DFT results

formula & symmetry & case & method & remark & result \\
\hline
KBi2CuS4 & Cmc2_1 & substitutional Tb impurity at the Bi site, site 4a at 0 0.35 0.21 & r2SCAN with HSE06 band edges & - & unpaired electrons outside 4f shells (charge +1) 1; unpaired electrons outside 4f shells (charge 0) 0.00 \\
Mg3MoN4 & Pmn21 & Dy on Mg's site, site 2a at 0 0.16 0 & r2SCAN with HSE06 band edges & further charges may be stable & unpaired electrons outside 4f shells (charge +1) 0.00; unpaired electrons outside 4f shells (charge 0) 1 \\
NaLaGa4S8 & Fddd & Tb on Na's site & r2SCAN with HSE06 band edges & further charges may be stable & unpaired electrons outside 4f shells (charge +2) 0.00; unpaired electrons outside 4f shells (charge +1) 1 \\
K4Er3ScO8 & R-3m & antisite Er on the K sublattice, site 3a at 0 0 0 & r2SCAN with HSE06 band edges & further charges may be stable & unpaired electrons outside 4f shells (charge +2) 0.00; unpaired electrons outside 4f shells (charge +1) 1 \\
CuAlTeS & Cc & substitutional Ho impurity at the Cu site & r2SCAN with HSE06 band edges & - & unpaired electrons outside 4f shells (charge +2) 0.00; unpaired electrons outside 4f shells (charge +1) 1; unpaired electrons outside 4f shells (charge 0) 0.00; unpaired electrons outside 4f shells (charge -2) 0.00 \\